Ge₃N₂O₃ (Cmcm) was studied in MACE-MPA-0 (machine-learned potential), where its unit-cell volume equals 357.2 Å³ and its number of formula units Z equals 4. YTi2Si2 (I4/mmm) was studied in r2SCAN meta-GGA, where its cell volume V (Z = 2) equals 185.3 Å³. Within PBE+D3(BJ), kochkarite (PbBi₄Te₇) is found to have a conventional cell volume (12 atoms) of 401.0 Å³ and a volume per atom of 33.42 Å³. URuGa (P6̄2m) was studied in r2SCAN meta-GGA, where its cell volume equals 164.8 Å³, its number of formula units Z equals 3 and its volume per atom equals 18.31 Å³. Within r2SCAN meta-GGA, BaMg₂Se₃ (Immm) is found to have a unit cell volume of 317.7 Å³ and a number of atoms in the cell of 12. Within r²SCAN+D3(BJ), MgSiN₂ (P6̄m2) is found to have a cell volume V of 38.51 Å³ and a number of atoms in the cell of 4. Within r2SCAN meta-GGA, SnNb₂O₆ (P3) is found to have a unit-cell volume (9 atoms) of 126.6 Å³. TaTe2 (Fmm2) was studied in r²SCAN+D3(BJ)-ATM, where its volume of the conventional unit cell (12 atoms) equals 334.8 Å³. rutile NbO2 (P42/mnm) was studied in DFT (PBEsol), where its volume of the conventional unit cell equals 69.83 Å³ and its number of formula units Z equals 2. Fe₇Co (Im3̄m) was studied in DFT-LDA, where its unit cell volume (Z = 2) equals 167.3 Å³ and its volume per atom equals 10.46 Å³. Within GFN1-xTB (tight binding), altaite (PbTe) is found to have a unit cell volume (8 atoms) of 241.3 Å³. Within DFT (PBEsol), HfFe₄Co (F4̄3m) is found to have a cell volume V (24 atoms) of 295.0 Å³. Within DFT-LDA, Mg₄SSeTe₂ (P4̄2m) is found to have a conventional cell volume of 224.8 Å³ and a number of formula units Z of 1. TiWC (R3m) was studied in DFT (PBE), where its cell volume (hexagonal axes) equals 115.4 Å³ and its number of formula units Z equals 3. CsP₂N₃F₂ (P31m) was studied in r2SCAN meta-GGA, where its conventional cell volume (8 atoms) equals 127.0 Å³. Ca₃Al₂Se₆ (R3) was studied in PET-OMat-S (machine-learned potential), where its cell volume (hexagonal axes, 33 atoms) equals 974.7 Å³. Within r2SCAN meta-GGA, CsH₂PO₄ (P2₁/c) is found to have a conventional cell volume (32 atoms) of 469.1 Å³. SrO (Cm) was studied in r2SCAN meta-GGA, where its unit-cell volume equals 764.0 Å³, its number of atoms in the cell equals 40 and its volume per atom equals 19.10 Å³. VMoC (I4̄m2) was studied in PET-OMAD-S (machine-learned potential), where its cell volume V equals 139.1 Å³, its number of formula units Z equals 4 and its volume per atom equals 11.59 Å³. TaWMo (I4mm) was studied in r²SCAN+SOC, where its unit cell volume (6 atoms) equals 98.35 Å³. Within r²SCAN0, Y8Sc7InO24 (P-1) is found to have a conventional cell volume (40 atoms) of 486.8 Å³. CdZnTe2 (Pmc21) was studied in r2SCAN meta-GGA, where its unit cell volume equals 254.3 Å³, its number of formula units Z equals 2 and its volume per atom equals 31.79 Å³. Within DFT (PBE), K₃MnAs₂ (Ibam) is found to have a unit cell volume (24 atoms) of 780.2 Å³. Within DFT (PBE), VCrSe2 (C2/m) is found to have a conventional cell volume of 144.7 Å³ and a number of formula units Z of 2.